Simulation summary

r²SCAN + spin-orbit coupling run on K3La(PO4)2 [P21/m] finished: valence spin splitting = 0.00 meV, valence spin splitting coefficient α = 0.00 eV Å, conduction spin splitting = 0.00 meV, conduction spin splitting coefficient α = 0.00 eV Å
r2SCAN meta-GGA run on MoCrIr6 [P4/mmm] finished: mean Bader charge (Mo) = 1.23 e, mean Bader charge (Cr) = 1.15 e, mean Bader charge (Ir) = -0.40 e
HSE06 hybrid DFT run on Ag2Al2Se3S [C2], Se on the Al site (remark: further charges may be stable) finished: transition level above valence band (+1/0) = 0.76 eV, transition level below conduction band (+1/0) = 1.74 eV, transition level above valence band (0/-1) = 1.18 eV, transition level below conduction band (0/-1) = 1.32 eV, transition level above valence band (-1/-3) = 2.35 eV, transition level below conduction band (-1/-3) = 0.15 eV
r2SCAN meta-GGA run on triclinic Mn4Al11(110) surface finished: surface energy = 1.5 J/m²
r2SCAN meta-GGA run on wolframite indium niobate finished: mean phonon frequency (In) = 169 cm-1, mean phonon frequency (Nb) = 253 cm-1, mean phonon frequency (O) = 443 cm-1
GGA-PBEsol run on PbFCl-type NdSF(001) surface, d_slab = 20.4 Å finished: surface energy = 0.6 J/m²
r2SCAN meta-GGA run on HfLi [P4/nmm] finished: density of states within about 0.2 eV of the Fermi level = 0.544 states/eV per atom, Drude plasma energy (mean over directions) = 3.571 eV, Drude plasma energy (in the basal plane) = 3.719 eV, Drude plasma energy (along c) = 3.255 eV, resistivity times mean free path, ρλ (mean over directions) = 18.48 10⁻¹⁶ Ω m², resistivity times mean free path, ρλ (in the basal plane) = 18.18 10⁻¹⁶ Ω m²
r2SCAN meta-GGA run on VNi2Ir [I-4m2] finished: interband ε2 (0.5 eV) = 67, interband ε2 (0.75 eV) = 48, interband ε2 (1 eV) = 40, interband ε2 (1.25 eV) = 38, interband ε2 (1.5 eV) = 44, interband ε2 (2 eV) = 48
r2SCAN meta-GGA run on CoRu6Si(001) surface [P4/mmm] finished: surface energy = 2.5 J/m²
r²SCAN+rVV10 run on melt-quenched amorphous As0.44Se0.31Ge0.25 (remark: a learned potential made the glass) finished: density = 4.656 g/cm³, Young's modulus = 29.430 GPa, mean coordination = 2.943, mean bond length = 2.453 Å, formation energy = -0.029 eV/atom
r²SCAN with HSE06 band edges run on Sr3(BO3)P [P63/mmc], O vacancy finished: transition level above valence band (+2/+1) = 0.50 eV, transition level below conduction band (+2/+1) = 2.41 eV, transition level above valence band (+1/0) = 1.09 eV, transition level below conduction band (+1/0) = 1.82 eV
GLLB-SC run on MgHgCdSe3 [P3m1] finished: hole mass (harmonic mean over directions) = 0.268 m_e